Computed values

When rhombohedral RbBiS2 in R-3m, No. 166 (T = 300 K) is calculated with r2SCAN+rVV10, the median heat-carrier MFP is 9.5 nm, the median group velocity of heat-carrying phonons is 1.7 km/s and the κ-weighted median phonon relaxation time is 6.2 ps.
When Cu2HgSiS4 in Pmn21 is calculated with r2SCAN, the F_vib(50 K) is 40 meV per atom, the F_vib(100 K) is 35 meV per atom, the F_vib(200 K) is 17 meV per atom, the F_vib(298 K) is -11 meV per atom, the F_vib(600 K) is -139 meV per atom and the F_vib(1000 K) is -366 meV per atom.
We ran r2SCAN on rhombohedral V3Mn3Si2 in R32, No. 155 and found that its avg. Bader vol. (V) is 10.0 Å³, its avg. Bader vol. (Mn) is 11.8 Å³ and its avg. Bader vol. (Si) is 15.3 Å³.
When trigonal KYPuCl6 in P-31c, No. 163 is calculated with r2SCAN+rVV10, the theoretical energy gap is 0.65 eV.